Calculations on Sc6Ga2Sn (Immm) with DFT (r2SCAN) yield a conventional cell volume of 796.0 Å³ and a number of atoms in the cell of 36.

With optPBE-vdW, we obtain for Ti3Ni2Ag3 (P-62m) a unit cell volume of 125.6 Å³ and a number of formula units Z of 1.

With PET-MAD-S 1.6 (machine-learned potential), we obtain for NaAuSe (Cmcm) a cell volume V (12 atoms) of 304.3 Å³.

With DFT (PBEsol), we obtain for Ta2O5 (I4/mmm) a unit cell volume of 264.4 Å³, a number of formula units Z of 2 and a volume per atom of 18.88 Å³.

With r2SCAN+rVV10, we obtain for Cs3(SH)S (P21/c) a unit cell volume of 854.4 Å³, a number of atoms in the cell of 24 and a volume per atom of 35.60 Å³.

With DFT-LDA, we obtain for In3Al3AsSb5 (P3m1) a unit cell volume of 361.1 Å³ and a number of atoms in the cell of 12.

Calculations on Zn4SSeTe2 (P3m1) with Stillinger-Weber (force field) yield a cell volume of 199.4 Å³, a number of formula units Z of 1 and a volume per atom of 24.93 Å³.

With PET-OMAD-S (machine-learned potential), we obtain for Pt3RhCu2Al6 (I4mm) a unit cell volume (24 atoms) of 328.4 Å³.

Calculations on RuPd5GeSi2 (Amm2) with DFT (PBEsol) yield a conventional cell volume (18 atoms) of 255.7 Å³.

With DFT-LDA, we obtain for CdIn2GeO6 (P-6m2) a unit cell volume of 126.8 Å³, a number of atoms in the cell of 10 and a volume per atom of 12.68 Å³.

Calculations on InSnTe2 (P4/mmm) with DFT (r2SCAN) yield a volume of the conventional unit cell of 125.2 Å³, a number of atoms in the cell of 4 and a volume per atom of 31.31 Å³.

With DFT (PBEsol), we obtain for Ba2ScTaO6 (P4/mmm) a cell volume of 137.7 Å³ and a number of formula units Z of 1.

Calculations on ScAu (Pm-3m) with SCAN yield a unit-cell volume (2 atoms) of 37.93 Å³ and a volume per atom of 18.96 Å³.

Calculations on BaCaPb (Pnma) with PET-OMAD-S (machine-learned potential) yield a conventional cell volume of 450.0 Å³, a number of formula units Z of 4 and a volume per atom of 37.50 Å³.

With DFT (r2SCAN), we obtain for La2FeReN6 (Fm-3m) a cell volume of 466.8 Å³ and a number of atoms in the cell of 40.

Calculations on rhombohedral antimony selenide with PBE+D4 yield a volume of the unit cell (hexagonal axes, 15 atoms) of 393.7 Å³ and a volume per atom of 26.25 Å³.

Calculations on AgCuF6 (R-3) with DFT (PBEsol) yield a conventional cell volume (hexagonal axes) of 322.1 Å³ and a number of formula units Z of 3.

With Stillinger-Weber (force field), we obtain for Hg2SSe (P3m1) a unit cell volume of 106.3 Å³ and a number of atoms in the cell of 4.

With DFT (r2SCAN), we obtain for Zr6GaSb (Pm-3) a cell volume V of 172.2 Å³ and a number of atoms in the cell of 8.

Calculations on tungsten oxytrichloride (C2) with r2SCAN+U+rVV10 yield a volume of the unit cell (Z = 8) of 1014 Å³ and a volume per atom of 25.36 Å³.

With SevenNet-0 (machine-learned potential), we obtain for LiAgH2 (Pmn21) a unit cell volume of 81.48 Å³ and a number of formula units Z of 2.

Calculations on BaFe2Al9 (P6/mmm) with PET-OMat-S (machine-learned potential) yield a unit cell volume (12 atoms) of 220.9 Å³.

With DFT (r2SCAN), we obtain for ErMnCo4 (F-43m) a conventional cell volume of 328.3 Å³, a number of atoms in the cell of 24 and a volume per atom of 13.68 Å³.

Calculations on AgCuAl2Te4 (I-4) with DFT (r2SCAN) yield a cell volume V (Z = 2) of 463.8 Å³ and a volume per atom of 28.99 Å³.